compound; space group; functional; result
MnPtAu2; I4/mmm; r2SCAN; "electric field gradient V_zz at Mn -0.46 ×10²¹ V/m²; η of the EFG at Mn 0.00; magnitude of C_Q(Mn) 3.66 MHz; highest Mn NQR frequency 1.10 MHz"
CuMgF6; R-3; r2SCAN; "electric field gradient V_zz at Cu -12.8 ×10²¹ V/m²; η of the EFG at Cu 0.13; magnitude of C_Q(Cu) 68.3 MHz; highest Cu NQR frequency 34.3 MHz; electric field gradient V_zz at Mg -1.53 ×10²¹ V/m²; η of the EFG at Mg 0.11"
Na2(NH3)3BC3N3; Cmc21; r²SCAN+rVV10; "electric field gradient V_zz at B -0.93 ×10²¹ V/m²; η of the EFG at B 0.08; magnitude of C_Q(B) 0.913 MHz; highest B NQR frequency 0.457 MHz"
ordered RbMg0.5Zn0.5Bi; Ibam; r²SCAN+rVV10; "electric field gradient V_zz at Bi -15.0 ×10²¹ V/m²; η of the EFG at Bi 0.64; magnitude of C_Q(Bi) 153 MHz; highest Bi NQR frequency 24.6 MHz"
Mg4TeSe2S; P-4m2; r²SCAN+rVV10; "electric field gradient V_zz at Te 9.90 ×10²¹ V/m²; η of the EFG at Te 0.00; electric field gradient V_zz at Se -0.85 ×10²¹ V/m²; η of the EFG at Se 0.91; electric field gradient V_zz at S -2.28 ×10²¹ V/m²; η of the EFG at S 0.00"
Y2Co2In2C; C2/m; r2SCAN; "electric field gradient V_zz at In 7.42 ×10²¹ V/m²; η of the EFG at In 0.40; magnitude of C_Q(In) 139 MHz; highest In NQR frequency 22.8 MHz; electric field gradient V_zz at C -2.73 ×10²¹ V/m²; η of the EFG at C 0.44"
Sr3SiAs4; Pnma; r²SCAN+rVV10; "electric field gradient V_zz at Si -2.17 ×10²¹ V/m²; η of the EFG at Si 0.42"
PdPtCu6; P4/mmm; r2SCAN; "electric field gradient V_zz at Pd 0.08 ×10²¹ V/m²; η of the EFG at Pd 0.00; magnitude of C_Q(Pd) 1.33 MHz; highest Pd NQR frequency 0.399 MHz"
Sc4Ge2C; I4/mmm; r2SCAN; "electric field gradient V_zz at Ge -5.45 ×10²¹ V/m²; η of the EFG at Ge 0.00; magnitude of C_Q(Ge) 25.8 MHz; highest Ge NQR frequency 4.31 MHz; electric field gradient V_zz at C 1.09 ×10²¹ V/m²; η of the EFG at C 0.00"
CaRh6P4; P-6m2; r2SCAN; "electric field gradient V_zz at Ca -1.01 ×10²¹ V/m²; η of the EFG at Ca 0.00; magnitude of C_Q(Ca) 0.995 MHz; highest Ca NQR frequency 0.213 MHz"
HgIn2S4; Fd-3m; r2SCAN; "electric field gradient V_zz at Hg 0.00 ×10²¹ V/m²; electric field gradient V_zz at In -2.07 ×10²¹ V/m²; η of the EFG at In 0.00; magnitude of C_Q(In) 38.6 MHz; highest In NQR frequency 6.43 MHz; electric field gradient V_zz at S 4.63 ×10²¹ V/m²"
Ag4SbTe2; C2; r²SCAN+rVV10; "electric field gradient V_zz at Sb 11.9 ×10²¹ V/m²; η of the EFG at Sb 0.69; magnitude of C_Q(Sb) 156 MHz; highest Sb NQR frequency 43.4 MHz"
Sc4HfRh5; P4/mmm; r2SCAN; "electric field gradient V_zz at Hf 3.68 ×10²¹ V/m²; η of the EFG at Hf 0.00; magnitude of C_Q(Hf) 300 MHz; highest Hf NQR frequency 64.2 MHz"
C2H4N8O2Rb2; P21/c; r²SCAN+rVV10; "electric field gradient V_zz at Rb -1.66 ×10²¹ V/m²; η of the EFG at Rb 0.44; magnitude of C_Q(Rb) 5.35 MHz; highest Rb NQR frequency 2.76 MHz; electric field gradient V_zz at C 1.18 ×10²¹ V/m²; η of the EFG at C 0.92"
LaY2S3; P-3m1; r2SCAN; "electric field gradient V_zz at La -4.00 ×10²¹ V/m²; η of the EFG at La 0.00; magnitude of C_Q(La) 19.9 MHz; highest La NQR frequency 4.27 MHz; electric field gradient V_zz at Y 0.26 ×10²¹ V/m²; η of the EFG at Y 0.00"
La3P2O; Pnma; r2SCAN; "electric field gradient V_zz at O -0.18 ×10²¹ V/m²; η of the EFG at O 0.45; magnitude of C_Q(O) 0.113 MHz; highest O NQR frequency 0.033 MHz"
NiZn2Al; P63/mmc; r2SCAN; "electric field gradient V_zz at Ni -2.76 ×10²¹ V/m²; η of the EFG at Ni 0.00; magnitude of C_Q(Ni) 10.8 MHz; highest Ni NQR frequency 5.41 MHz; electric field gradient V_zz at Zn -2.66 ×10²¹ V/m²; η of the EFG at Zn 0.00"
Pb2ScInS5; Cmc21; r2SCAN; "electric field gradient V_zz at Sc -0.81 ×10²¹ V/m²; η of the EFG at Sc 0.17; magnitude of C_Q(Sc) 4.29 MHz; highest Sc NQR frequency 0.916 MHz; electric field gradient V_zz at In -9.84 ×10²¹ V/m²; η of the EFG at In 0.85"
Sc4NiRu2; R-3m; r2SCAN; "electric field gradient V_zz at Ni 0.20 ×10²¹ V/m²; η of the EFG at Ni 0.00; magnitude of C_Q(Ni) 0.786 MHz; highest Ni NQR frequency 0.393 MHz; electric field gradient V_zz at Ru -0.66 ×10²¹ V/m²; η of the EFG at Ru 0.00"
La2Pt3CuSi4; P-4m2; r2SCAN; "electric field gradient V_zz at La 4.69 ×10²¹ V/m²; η of the EFG at La 0.59; magnitude of C_Q(La) 23.4 MHz; highest La NQR frequency 4.83 MHz; electric field gradient V_zz at Cu -0.69 ×10²¹ V/m²; η of the EFG at Cu 0.00"
Cs2CuNiCl6; I4/mmm; r²SCAN+U+rVV10; "electric field gradient V_zz at Cs 1.18 ×10²¹ V/m²; η of the EFG at Cs 0.00; magnitude of C_Q(Cs) 0.098 MHz; highest Cs NQR frequency 0.021 MHz; electric field gradient V_zz at Cu -12.4 ×10²¹ V/m²; η of the EFG at Cu 0.00"
ZrMoFe4; F-43m; r2SCAN; "electric field gradient V_zz at Zr 0.00 ×10²¹ V/m²; electric field gradient V_zz at Mo 0.00 ×10²¹ V/m²; electric field gradient V_zz at Fe -4.55 ×10²¹ V/m²; η of the EFG at Fe 0.00"
NiRh2Sn6; P21/c; r2SCAN; "electric field gradient V_zz at Ni 1.68 ×10²¹ V/m²; η of the EFG at Ni 0.51; magnitude of C_Q(Ni) 6.59 MHz; highest Ni NQR frequency 3.44 MHz; electric field gradient V_zz at Rh -3.18 ×10²¹ V/m²; η of the EFG at Rh 0.87"
Mg3Rh4Ge; I4/mmm; r2SCAN; "electric field gradient V_zz at Rh 1.34 ×10²¹ V/m²; η of the EFG at Rh 0.77; electric field gradient V_zz at Ge 0.80 ×10²¹ V/m²; η of the EFG at Ge 0.00; magnitude of C_Q(Ge) 3.80 MHz; highest Ge NQR frequency 0.633 MHz"
LiAgHg2Br6; R-3; r²SCAN+rVV10; "electric field gradient V_zz at Li 0.00 ×10²¹ V/m²; electric field gradient V_zz at Br 34.1 ×10²¹ V/m²; η of the EFG at Br 0.45; magnitude of C_Q(Br) 255 MHz"
Hf6BP2; P-62m; r2SCAN; "electric field gradient V_zz at B -1.00 ×10²¹ V/m²; η of the EFG at B 0.00; magnitude of C_Q(B) 0.985 MHz; highest B NQR frequency 0.492 MHz; electric field gradient V_zz at P -0.49 ×10²¹ V/m²; η of the EFG at P 0.00"
La2OSe2; Pnma; r²SCAN+rVV10; "electric field gradient V_zz at O -0.33 ×10²¹ V/m²; η of the EFG at O 0.18; magnitude of C_Q(O) 0.202 MHz; highest O NQR frequency 0.060 MHz"
K6SnF12; R-3; r2SCAN; "electric field gradient V_zz at K -1.83 ×10²¹ V/m²; η of the EFG at K 0.90; magnitude of C_Q(K) 2.67 MHz; highest K NQR frequency 1.50 MHz; electric field gradient V_zz at Sn 3.29 ×10²¹ V/m²; η of the EFG at Sn 0.00"
FeInCr2O8; C2/m; r²SCAN+U; "electric field gradient V_zz at Cr 6.20 ×10²¹ V/m²; η of the EFG at Cr 0.98; magnitude of C_Q(Cr) 22.5 MHz; highest Cr NQR frequency 12.9 MHz"
Nb14PdPt; Cmmm; r2SCAN; "electric field gradient V_zz at Pd 8.55 ×10²¹ V/m²; η of the EFG at Pd 0.56; magnitude of C_Q(Pd) 136 MHz; highest Pd NQR frequency 38.8 MHz"
Mg4As2O; I4/mmm; r2SCAN; "electric field gradient V_zz at As -1.72 ×10²¹ V/m²; η of the EFG at As 0.00; magnitude of C_Q(As) 12.9 MHz; highest As NQR frequency 6.47 MHz; electric field gradient V_zz at O 0.86 ×10²¹ V/m²; η of the EFG at O 0.00"
Mo3Al2Si4; C2; r2SCAN; "electric field gradient V_zz at Al -1.58 ×10²¹ V/m²; η of the EFG at Al 0.30; magnitude of C_Q(Al) 5.60 MHz; highest Al NQR frequency 1.65 MHz"